{"formula": "Si2(CN2)N2", "sg": "Aea2", "case": "point defect Cr_C", "xc": "HSE", "zero-phonon energy for hole capture at a centre of charge -1 [eV]": 3.98, "Franck–Condon shift for hole capture at charge -1 [eV]": 1.85, "mean phonon energy ħω for hole capture at q = -1 [meV]": 71, "classical barrier height Eb for nonradiative h⁺ capture at q = -1 [eV]": 0.61, "emission peak energy for radiative hole capture in charge state -1 [eV]": 2.12, "emission bandwidth at 300 K for hole capture by a center of charge -1 [eV]": 0.91}
{"formula": "BaNdGaO4", "sg": "P2_12_12_1", "case": "point defect Nd_Ga", "xc": "r²SCAN with HSE06 band edges", "remark": "4f levels left out", "E(+1/0) - E_VBM [eV]": 0.92, "E_CBM - E(+1/0) [eV]": 4.55, "E(0/−2) - E_VBM [eV]": 4.40, "E_CBM - E(0/−2) [eV]": 1.07}
{"formula": "TaSn3S2Se6", "sg": "P3m1", "xc": "r²SCAN+D3(BJ)", "volume [A^3/atom]": 24}
{"formula": "DyP (dysprosium phosphide)", "sg": "Fm-3m", "case": "hole transport", "xc": "HSE", "highest power factor normalised by the relaxation time at 300 K [×10¹⁰ W/(m K² s)]": 2.5, "highest power factor normalised by the relaxation time at 600 K [×10¹⁰ W/(m K² s)]": 7.7, "highest power factor normalised by the relaxation time at 900 K [×10¹⁰ W/(m K² s)]": 14}
{"formula": "Cu2O", "sg": "Imma", "case": "holes", "xc": "r²SCAN + SOC", "remark": "The undoped crystal's own electrons and holes change the coefficient by 10 μV/K or more up to 10²⁰ per cm³ at 300 K, up to 10²¹ at 600 K and up to 10²¹ at 900 K, and the second set's often at heavier doping and lower temperature too. Those values, of which some even have their sign reversed, hang on the overlap, and on giving electrons and holes the same relaxation time. r2SCAN can close a real gap. HSE06 gives these bands a gap of 0.80 eV", "highest power factor normalised by the relaxation time at 300 K [×10¹⁰ W/(m K² s)]": 17, "highest power factor normalised by the relaxation time at 600 K [×10¹⁰ W/(m K² s)]": 41, "highest power factor normalised by the relaxation time at 900 K [×10¹⁰ W/(m K² s)]": 44}
{"formula": "TiRuRhAl", "sg": "F-43m", "case": "hole transport", "xc": "HSE06 + SOC", "highest power factor normalised by the relaxation time at 300 K [×10¹⁰ W/(m K² s)]": 8.9, "highest power factor normalised by the relaxation time at 600 K [×10¹⁰ W/(m K² s)]": 27, "highest power factor normalised by the relaxation time at 900 K [×10¹⁰ W/(m K² s)]": 51}
{"formula": "fluorite cadmium(II) fluoride", "sg": "Fm-3m", "xc": "r²SCAN+rVV10", "vL [km s⁻¹]": 5.06, "transverse speed of sound [km s⁻¹]": 2.35, "θD [K]": 332, "experimental value": "longitudinal speed of sound 4.829 km/s (fluorite, 295 K, Hill average of single-crystal constants, ultrasonic pulse), transverse speed of sound 2.274 km/s (fluorite, 295 K, Hill average of single-crystal constants, ultrasonic pulse), Debye temperature 322.7 K (fluorite, 295 K, from elastic constants, Hill average of single-crystal constants, ultrasonic pulse)"}
{"formula": "YNb6Cl18", "sg": "R-3", "xc": "r²SCAN+rVV10 shifted to the HSE06 gap", "refractive index in the long-wavelength limit": 2.44, "high-frequency relative permittivity": 5.97, "n(589 nm)": 2.60, "birefringence Δn at long wavelengths": 0.004}
{"formula": "HoAu3Al7", "sg": "R-3c", "case": "(10-11) surface, ending in Al over AuAl", "xc": "r²SCAN", "mean surface energy γ [J/m^2]": 1.35, "tensile surface stress averaged over both faces and all in-plane directions [N/m]": 0.5}
{"formula": "TiNb2Al9", "sg": "P-3m1", "xc": "HSE", "calculated band gap Eg [eV]": 0.0}
{"formula": "Ti3WSi4As4", "sg": "P4mm", "xc": "r²SCAN", "heat of formation [eV atom⁻¹]": -0.6}
{"formula": "RhGa5", "sg": "I4/mcm", "case": "spin-orbit: if heavy", "xc": "r²SCAN with the coupling to phonons", "Sommerfeld coefficient γ (r2SCAN, SOC-corrected where applicable) [mJ/(mol K²)]": 10.49}
{"formula": "TiTaNb3", "sg": "Fmm2", "xc": "MACE-MPA-0 (machine-learned potential)", "lowest optical-branch frequency at the BZ center (negative for an imaginary mode) [cm⁻¹]": 31.75}
{"formula": "TaPd3Zn2", "sg": "P4/mmm", "xc": "r²SCAN", "Fermi-level DOS projected onto Ta 5d orbitals (per eV per Ta atom)": 1.00, "Fermi-level DOS projected onto Pd 4d orbitals (per eV per Pd atom)": 0.20, "Fermi-level DOS projected onto Zn 3d orbitals (per eV per Zn atom)": 0.005}
{"formula": "C16H13ClFN3O2S", "sg": "P-1", "xc": "r²SCAN+rVV10", "N 2p electron count per atom (filled states)": 3.3, "VBM-referenced center of mass of the occupied N 2p partial DOS [eV]": -4.35, "S 3p electron count per atom (filled states)": 1.4, "VBM-referenced center of mass of the occupied S 3p partial DOS [eV]": -7.69, "Cl 3p electron count per atom (filled states)": 5.0, "VBM-referenced center of mass of the occupied Cl 3p partial DOS [eV]": -3.61}
{"formula": "CsAu3Se2", "sg": "P-3m1", "xc": "WC", "remark": "doubtful: it includes the strain energy of another functional's geometry", "heat of formation [eV atom⁻¹]": -0.4}
{"formula": "TaTi2InB", "sg": "P4/mmm", "xc": "HSE", "incompressibility [GPa]": 159}
{"formula": "FeCoB", "sg": "Fmmm", "xc": "r²SCAN", "Fe magnetic moment [Bohr magnetons]": 2.40, "Co magnetic moment [Bohr magnetons]": 1.50, "B magnetic moment [Bohr magnetons]": -0.12}
{"formula": "AgScZrS4", "sg": "Imma", "xc": "r²SCAN", "incompressibility [GPa]": 75}
{"formula": "In2Te", "sg": "R-3m", "case": "at 6 GPa", "xc": "r²SCAN", "lowest optical-branch frequency at the BZ center (negative for an imaginary mode) [cm⁻¹]": 58.01}
{"formula": "Im-3m Fe(111) on P63/mmc Ti2AlC(0001)", "xc": "r²SCAN+rVV10", "shortest nearest-neighbour distance across the interface [Å]": 2.39}
{"formula": "LiCa4Ga3N6", "sg": "Im-3m", "xc": "DFT-LDA", "electron effective mass [m₀]": 0.26}
{"formula": "Li3YPu2S6", "sg": "C2/m", "xc": "r²SCAN", "electron DOS effective mass [m₀]": 18, "effective DOS Nc (T = 300 K) [cm⁻³]": 1.9e+21, "energy difference from the first conduction band to the next with the same spin [eV]": 0.00, "density of states effective mass of holes [m₀]": 21, "valence band effective density of states Nv at 300 K [cm⁻³]": 2.4e+21, "ΔE to next VB (same spin) [eV]": 0.00}
{"formula": "NiCu8Ge3", "sg": "P6_3", "xc": "r²SCAN", "heat of formation [eV atom⁻¹]": 0.0}